Formula, Symmetry, Theory, Result
ScMg₂Ir₂, Cmmm, r2SCAN, volume of the conventional unit cell (10 atoms) 179.4 Å³; volume per atom 17.94 Å³
Ni₃S, Cmcm, r2SCAN, volume of the unit cell 186.3 Å³; number of formula units Z 4; volume per atom 11.64 Å³